Mg3NiPt12 (P4/mmm) by r2SCAN meta-GGA => distance to the convex hull 5 meV atom⁻¹, atomisation energy per atom 5.36 eV per atom, total density of states (TDOS) at EF 0.90 per eV per atom, band-structure Sommerfeld coefficient γ_band 33.9 mJ/(mol K²), D_calc 17.19 g/cm3, formation enthalpy with spin-orbit coupling -0.468 eV per atom
Fe8N3 (C2) by r2SCAN meta-GGA => distance to the convex hull 108 meV atom⁻¹, atomisation energy per atom 4.69 eV per atom, total density of states (TDOS) at EF 0.58 per eV per atom, band-structure Sommerfeld coefficient γ_band 15.1 mJ/(mol K²), D_calc 7.12 g/cm3
N3Nb4 (R-3m) by PBEsol+DMFT => electronic specific heat coefficient Cel/T 8.162 mJ/(mol K²)
A15 SnZr3 (Pm-3n) by GGA-PBEsol => lowest optical phonon frequency at Γ (imaginary shown as negative) 91.33 cm-1, coefficient of linear expansion at 300 K averaged over the three principal axes 9.131 ppm/°C, average Grüneisen parameter at 300 K 1.587, heat capacity at constant pressure (300 K) 101.36 J/(mol K), entropy S at T = 298.15 K 155.60 J/(mol K)
L10 NiZn by PBEsol, quasi-harmonic to first order, at constant pressure, with the electrons' part, if any => heat capacity at constant pressure at 300 K by PBEsol 48.2 J/(mol K)
In2Sc5 (R-3m) by r2SCAN meta-GGA => distance to the convex hull 79 meV atom⁻¹, atomisation energy per atom 3.91 eV per atom, total density of states (TDOS) at EF 0.82 per eV per atom, band-structure Sommerfeld coefficient γ_band 13.58 mJ/(mol K²), D_calc 4.64 g/cm3
CaPdSn2 (Cmcm) by r2SCAN meta-GGA => distance to the convex hull 0.0 meV atom⁻¹, atomisation energy per atom 3.86 eV per atom, total density of states (TDOS) at EF 0.31 per eV per atom, band-structure Sommerfeld coefficient γ_band 2.92 mJ/(mol K²), D_calc 6.86 g/cm3, formation enthalpy with spin-orbit coupling -0.683 eV per atom
La5Cu2In (I4/mcm) by r2SCAN meta-GGA => distance to the convex hull 33 meV atom⁻¹, atomisation energy per atom 3.97 eV per atom, total density of states (TDOS) at EF 1.05 per eV per atom, band-structure Sommerfeld coefficient γ_band 19.76 mJ/(mol K²), D_calc 6.57 g/cm3
Au6ClInO8 (Fm-3m) by r2SCAN meta-GGA => distance to the convex hull 91 meV atom⁻¹, atomisation energy per atom 3.29 eV per atom, total density of states (TDOS) at EF 0.43 per eV per atom, band-structure Sommerfeld coefficient γ_band 16.3 mJ/(mol K²), D_calc 10 g/cm3, formation enthalpy with spin-orbit coupling -0.373 eV per atom
Cu2Pt2NiAl5 (Amm2) by PBEsol+DMFT => electronic specific heat coefficient Cel/T 6.42 mJ/(mol K²)
AuSiYb (Imm2) by r2SCAN meta-GGA => distance to the convex hull 0.0 meV atom⁻¹, atomisation energy per atom 4.19 eV per atom, total density of states (TDOS) at EF 0.52 per eV per atom, band-structure Sommerfeld coefficient γ_band 3.69 mJ/(mol K²), D_calc 11.29 g/cm3, formation enthalpy with spin-orbit coupling -0.848 eV per atom
LaFeSi2 (P21/m) by r2SCAN meta-GGA => distance to the convex hull 12 meV atom⁻¹, atomisation energy per atom 5.06 eV per atom, total density of states (TDOS) at EF 0.41 per eV per atom, band-structure Sommerfeld coefficient γ_band 3.84 mJ/(mol K²), D_calc 5.64 g/cm3
CoGa2Se4 (I-4) by r2SCAN meta-GGA => constant-volume heat capacity at 50 K 55.3 J/(mol K), constant-volume heat capacity at 100 K 111.3 J/(mol K), constant-volume heat capacity at 200 K 153.3 J/(mol K), constant-volume heat capacity at 298 K 164.5 J/(mol K), constant-volume heat capacity at 600 K 172.2 J/(mol K), constant-volume heat capacity at 1000 K 173.6 J/(mol K)
Fe6PtNi (Fm-3m) by PBEsol+DMFT => electronic specific heat coefficient Cel/T 155.68 mJ/(mol K²)
Os4Zr11 (Fm-3m) by r2SCAN meta-GGA => vibrational entropy at 50 K 69 J/(mol K), vibrational entropy at 100 K 210 J/(mol K), vibrational entropy at 200 K 424 J/(mol K), vibrational entropy at 298 K 566 J/(mol K), vibrational entropy at 600 K 820 J/(mol K), vibrational entropy at 1000 K 1011 J/(mol K)
Rb3ZnF7 (P4/mbm) by r2SCAN meta-GGA => distance to the convex hull 34 meV atom⁻¹, atomisation energy per atom 3.27 eV per atom, total density of states (TDOS) at EF 0.72 per eV per atom, band-structure Sommerfeld coefficient γ_band 18.7 mJ/(mol K²), D_calc 4.00 g/cm3
SbSc3Te2 (Immm) by r²SCAN+rVV10 => distance to the convex hull 42 meV atom⁻¹, atomisation energy per atom 4.68 eV per atom, total density of states (TDOS) at EF 0.62 per eV per atom, band-structure Sommerfeld coefficient γ_band 8.82 mJ/(mol K²), D_calc 5.62 g/cm3, formation enthalpy with spin-orbit coupling -1.263 eV per atom
CaPd2 (P63/mmc) by r2SCAN meta-GGA => distance to the convex hull 23 meV atom⁻¹, atomisation energy per atom 4.12 eV per atom, total density of states (TDOS) at EF 0.31 per eV per atom, band-structure Sommerfeld coefficient γ_band 2.22 mJ/(mol K²), D_calc 7.44 g/cm3
AlCa2Ni4Sn3 (P-4m2) by r2SCAN meta-GGA => distance to the convex hull 108 meV atom⁻¹, atomisation energy per atom 4.02 eV per atom, total density of states (TDOS) at EF 0.60 per eV per atom, band-structure Sommerfeld coefficient γ_band 14.0 mJ/(mol K²), D_calc 6.13 g/cm3, formation enthalpy with spin-orbit coupling -0.408 eV per atom
Lu2O5Zn2 (Pnnm) by PET-MAD, harmonic, on a structure that the potential relaxed and DFT didn't => first phononic band gap edge ratio from a machine-learned interatomic potential (upper/lower, 1 when there is no gap) 1.19, zero-point vibrational energy (ZPVE) from a machine-learning interatomic potential 53.9 meV atom⁻¹, MLIP vibrational entropy S_vib at 298 K 221.4 J/(mol K)
Tb4Co3Ga16 (P4/mmm) by r2SCAN meta-GGA => distance to the convex hull 0.0 meV atom⁻¹, total density of states (TDOS) at EF 0.16 per eV per atom, band-structure Sommerfeld coefficient γ_band 9.0 mJ/(mol K²), D_calc 8.13 g/cm3
GeIrV (F-43m) by r2SCAN meta-GGA => vibrational entropy at 50 K 6.0 J/(mol K), vibrational entropy at 100 K 24.0 J/(mol K), vibrational entropy at 200 K 60.0 J/(mol K), vibrational entropy at 298 K 86.1 J/(mol K), vibrational entropy at 600 K 136.2 J/(mol K), vibrational entropy at 1000 K 174.0 J/(mol K)
N4TiV2W (P3m1) by PBEsol+DMFT => electronic specific heat coefficient Cel/T 5.856 mJ/(mol K²)
Hf-Y-O glass (cation ratio Hf:Y = 88:12) by r²SCAN+rVV10 (remark: a learned potential made the glass) => vibrational contribution to the entropy at 300 K 2.47 k_B per atom, ZPE 66.6 meV atom⁻¹
La2MgCo (P4/mmm) by r2SCAN meta-GGA => distance to the convex hull 53 meV atom⁻¹, atomisation energy per atom 3.62 eV per atom, total density of states (TDOS) at EF 0.64 per eV per atom, band-structure Sommerfeld coefficient γ_band 6.04 mJ/(mol K²), D_calc 5.47 g/cm3
gadolinium zirconate (Gd2Zr2O7) (C2/m) by r2SCAN meta-GGA => vibrational entropy at 50 K 22 J/(mol K), vibrational entropy at 100 K 73 J/(mol K), vibrational entropy at 200 K 172 J/(mol K), vibrational entropy at 298 K 252 J/(mol K), vibrational entropy at 600 K 419 J/(mol K), vibrational entropy at 1000 K 554 J/(mol K)
Ti4TaRh3 (P4/mmm) by r2SCAN meta-GGA => distance to the convex hull 42 meV atom⁻¹, atomisation energy per atom 6.00 eV per atom, total density of states (TDOS) at EF 0.97 per eV per atom, band-structure Sommerfeld coefficient γ_band 18.24 mJ/(mol K²), D_calc 9.20 g/cm3, formation enthalpy with spin-orbit coupling -0.624 eV per atom
B2 RuAl (Pm-3m) by r2SCAN meta-GGA => distance to the convex hull 0.0 meV atom⁻¹, atomisation energy per atom 5.66 eV per atom, total density of states (TDOS) at EF 0.77 per eV per atom, band-structure Sommerfeld coefficient γ_band 3.64 mJ/(mol K²), D_calc 8.02 g/cm3; vs experiment: density = 7.87 g/cm³ (CsCl type (B2), theoretical density)
GeHfNi (P63mc) by PBEsol+DMFT => electronic specific heat coefficient Cel/T 2.010 mJ/(mol K²)
CoNiRhTi (Pmmm) by r2SCAN meta-GGA => distance to the convex hull 43 meV atom⁻¹, atomisation energy per atom 5.34 eV per atom, total density of states (TDOS) at EF 0.50 per eV per atom, band-structure Sommerfeld coefficient γ_band 4.72 mJ/(mol K²), D_calc 8.91 g/cm3
InIrLa4 (F-43m) by r2SCAN meta-GGA => distance to the convex hull 4 meV atom⁻¹, atomisation energy per atom 4.81 eV per atom, total density of states (TDOS) at EF 0.94 per eV per atom, band-structure Sommerfeld coefficient γ_band 13.38 mJ/(mol K²), D_calc 7.79 g/cm3, formation enthalpy with spin-orbit coupling -0.600 eV per atom
Mn4Rh5Zn (P4/mmm) by r2SCAN meta-GGA => distance to the convex hull 3 meV atom⁻¹, atomisation energy per atom 4.59 eV per atom, total density of states (TDOS) at EF 0.71 per eV per atom, band-structure Sommerfeld coefficient γ_band 16.8 mJ/(mol K²), D_calc 9.67 g/cm3